DFT results

Q: What does DFT-r2SCAN give for KAuSn3 (I4mm)?
A: The energy above hull (E_hull) is 0.0 meV atom⁻¹, the E_coh per atom is 3.08 eV per atom, the N(EF) is 0.40 per eV per atom, the unenhanced Sommerfeld coefficient γ is 4.70 mJ/(mol K²), the density ρ is 6.94 g/cc and the formation energy E_f calculated with spin–orbit coupling (SOC) is -0.273 eV per atom.

Q: What does DFT-r2SCAN give for PdAg2Zn3 (P4/mmm)?
A: The energy above hull (E_hull) is 37 meV atom⁻¹, the E_coh per atom is 2.59 eV per atom, the N(EF) is 0.29 per eV per atom, the unenhanced Sommerfeld coefficient γ is 4.08 mJ/(mol K²) and the density ρ is 9.55 g/cc.